Computed values

CuVO4 (Imma), at 300 K / r2SCAN+rVV10 / cubic force at classical thermal amplitudes (% of harmonic): 15 / percent 4-phonon contribution to τ⁻¹ of heat-carrying phonons: 18 / percentage of lattice thermal conductivity from wave-like tunnelling: 8
copper chromium fluoride CuCrF₆ (R3̄, No. 148) / r2SCAN / highest magnetic moment on any atom: 2.04 μB / net magnetization: 0.13 T / ferromagnetic stabilization energy relative to the lowest competing magnetic order: -89 meV per magnetic atom
Bi₂AsTe (R3̄m, No. 166), (112̄3) face / r2SCAN+rVV10 / electron work function: 4.16 eV
Rb2Cd(CO3)2 (R-3m) / r2SCAN / energy above the ground-state hull: 9 meV atom⁻¹ / cohesive energy: 4.87 eV per atom / crystallographic density Dx: 4.26 g/cm^3
barium tin oxide Ba₄Sn₃O₁₀ (I4/mmm, No. 139) / r2SCAN / Pugh's ratio B/G: 1.76 / longitudinal wave speed cL: 5.82 km s⁻¹ / vt: 3.31 km s⁻¹ / mean sound velocity vm: 3.68 km s⁻¹ / θD: 444 K / κph,min: 1.1 W m⁻¹ K⁻¹
barium nickel boride BaNi₆B₄ (P3̄m1, No. 164) / r2SCAN / electric field gradient Vzz at Ba: 16.6 ×10²¹ V/m² / (Vxx − Vyy)/Vzz at the Ba site: 0.00 / abs(CQ) for Ba: 94.5 MHz / highest-frequency Ba NQR line: 47.3 MHz / electric field gradient Vzz at Ni: 1.75 ×10²¹ V/m² / (Vxx − Vyy)/Vzz at the Ni site: 0.84
Sb₂TeSe₂ (R3̄m, No. 166), antimony on the tellurium site / a hydrogen-like model (on r2SCAN+rVV10's band mass) (remark: a hydrogen-like estimate) / defect acceptor charge transition level (CTL) relative to EV from the HSE06 hybrid functional: 0.00 eV / deepest defect level from the nearest band edge (HSE06): 0.00 eV
ReO₂Cl₃ (Pnnm, No. 58) / r2SCAN+rVV10 / square root of the a-axis mean-square displacement of Re at 298 K: 0.138 Å / rms displacement of Re along the b axis at 298 K: 0.113 Å / rms vibrational amplitude of rhenium in the c direction at 298 K: 0.147 Å / square root of the a-axis mean-square displacement of O at 298 K: 0.180 Å / rms displacement of O along the b axis at 298 K: 0.155 Å / rms vibrational amplitude of oxygen in the c direction at 298 K: 0.167 Å